First-principles data

formula & symmetry & method & result \\
\hline
monoclinic BeNa2I3Br & Cm & GGA-PBEsol & lowest ω_opt(Γ) (< 0 if imaginary) 31.05 cm⁻¹; average high-frequency dielectric constant 3.335; mean long-wavelength refractive index 1.826 \\
MgYZnGa & F-43m & r2SCAN meta-GGA & lowest ω_opt(Γ) (< 0 if imaginary) 124.0 cm⁻¹ \\